Computed values

Compound  Symmetry  Method  r2SCAN e-ph coupling parameter λ (incl. SOC correction, if any)
Y5Al2O2  Imma, #74  linear response in r²SCAN  0.46